Computed values

crystal & symmetry & functional & result \\
\hline
RuNiCu & I4mm & TM & unit cell volume 71.25 Å³; number of atoms in the cell 6 \\
SrCoIn$_{2}$ & Cmcm & r2SCAN meta-GGA & volume of the conventional unit cell (Z = 4) 375.4 Å³ \\
In$_{4}$N$_{2}$S$_{2}$Se & C2/m & HSE06 hybrid DFT & unit-cell volume 362.1 Å³; number of formula units Z 2 \\
TaWCrC & P-3m1 & DFT-LDA & volume of the conventional unit cell (8 atoms) 100.5 Å³ \\